First-principles data

When cubic manganese ditelluride (space group Fd-3m) is calculated with LDA (VWN) (remark: doubtful: it includes the strain energy of another functional's geometry), the energy per atom referenced to the R-3m structure is -0.22 meV atom⁻¹.